Within r2SCAN meta-GGA, La5Si3N9 in Cmce, orthorhombic is found to have an electron effective mass m* of 1.80 m0.
Within mTASK, W2Mo2Se5Te3 in P3m1, trigonal is found to have an electron effective mass m* of 0.90 m0.
Within BLYP+D3, GeGaSbSe in P3m1, trigonal (remark: doubtful: it relaxed to a cell whose proportions differ from the given one's by over 8%) is found to have an electron effective mass m* of 0.19 m0.
Within r2SCAN, without spin-orbit coupling, over all directions, AgZn2InTe4 in I-42m, tetragonal is found to have an electron effective mass m* of 0.10 m0.
Within r2SCAN+rVV10, Rb3InNp2S6 in C2/m is found to have an electron effective mass m* of 0.34 m0.
BaSrNiH4 in Cmcm was studied in DFT (PBEsol), where its electron effective mass m* equals 0.53 m0.
Within DFT (PBEsol), Ca2MgH6 in P-3m1, trigonal (remark: doubtful) is found to have an electron effective mass m* of 0.43 m0.
Within r2SCAN+rVV10, C14H12Cl2N2O in P-1 is found to have an electron effective mass m* of 8.00 m0.
Within r2SCAN+U, orthorhombic perovskite NdCoO3 is found to have an electron effective mass m* of 1.00 m0.
Sn3PtS3Se5 in P3m1 was studied in r2SCAN meta-GGA, where its electron effective mass m* equals 0.50 m0.
Within r2SCAN meta-GGA, NaLi2RhF6 in R3, rhombohedral is found to have an electron effective mass m* of 15.00 m0.
Ca6Se5 in C2/m, monoclinic was studied in r2SCAN+rVV10, where its electron effective mass m* equals 0.60 m0.
Within r2SCAN+U, Mn3Fe3Te2O16 in P1, triclinic is found to have an electron effective mass m* of 2.50 m0.
Within r2SCAN+rVV10, C7H8O9PbS in P-1 is found to have an electron effective mass m* of 6.20 m0.
Ag3Mo3O9(AsO4) in P-1, triclinic was studied in r2SCAN meta-GGA, where its electron effective mass m* equals 12.00 m0.
Within DFT (PBEsol), Li2RaSnSe4 in I-42m, tetragonal is found to have an electron effective mass m* of 0.45 m0.